First-principles data

Calculations on ZnHgTe2 [P-4m2] with Stillinger-Weber (force field) yield a unit-cell volume (4 atoms) of 123.7 Å³ and a volume per atom of 30.92 Å³.
With DFT (LDA), we obtain for Ni2NbSn [Fm-3m] a unit-cell volume (Z = 4) of 223.0 Å³ and a volume per atom of 13.94 Å³.
With DFT-PBEsol, we obtain for CuAgGa2Se2Te2 [P1] a unit-cell volume of 203.5 Å³ and a number of formula units Z of 1.
Calculations on cubic TaRhCu<sub>4</sub> [F-43m, No. 216] with DFT-PBEsol yield a unit-cell volume (24 atoms) of 298.2 Å³.
With DFT-PBE, we obtain for tetragonal GeSi<sub>9</sub> [I-4, No. 82] a unit-cell volume of 414.3 Å³, a number of formula units Z of 2 and a volume per atom of 20.72 Å³.
With DFT-r2SCAN, we obtain for cubic MgCo<sub>3</sub>V<sub>4</sub>O<sub>12</sub> [Im-3, No. 204] a unit-cell volume of 386.9 Å³ and a number of atoms in the cell of 40.
With r²SCAN+rVV10+SOC, we obtain for orthorhombic La<sub>2</sub>Ni<sub>2</sub>Sn [Immm, No. 71] a unit-cell volume (Z = 2) of 219.0 Å³.
With r²SCAN+D3(BJ), we obtain for monoclinic In<sub>2</sub>Ga<sub>4</sub>Te<sub>3</sub>SSe<sub>2</sub> [Cm, No. 8] a unit-cell volume (Z = 2) of 701.0 Å³ and a volume per atom of 29.21 Å³.